Q: What does PET-OMat-S+D3(BJ) (machine-learned potential) give for ordered Cs0.5Rb0.5CaH3 in Fm-3m, cubic?
A: The cell volume (40 atoms) is 739.2 Å³.

Q: What does DFT (LDA) give for ZnHfN2 in P3m1?
A: The conventional cell volume is 46.22 Å³, the number of formula units Z is 1 and the volume per atom is 11.55 Å³.

Task: estimate the DFT-r2SCAN result for Cd8Ge in I4/mmm.
Answer: unit-cell volume 387.0 Å³, number of formula units Z 2 and volume per atom 21.50 Å³

Q: What does PET-OMAD-S (machine-learned potential) give for Hf2Ta2CN in Cmmm, orthorhombic?
A: The cell volume is 174.1 Å³ and the number of formula units Z is 2.